Task: estimate the rVV10 result for NbW3S4Se4 (space group Imm2).
Answer: cell volume V (24 atoms) 489.2 Å³

Task: estimate the SCAN result for Sn2SeTe (space group Pmm2).
Answer: cell volume V (4 atoms) 121.6 Å³

Task: estimate the MACE-MPA-0 (machine-learned potential) result for cubic Mn4 N1 (space group Pm-3m).
Answer: cell volume V 52.13 Å³ and number of formula units Z 1

Task: estimate the PET-OMAD-S (machine-learned potential) result for tetragonal Hf1 Si1 Te1 (space group P4/nmm).
Answer: cell volume V (6 atoms) 127.7 Å³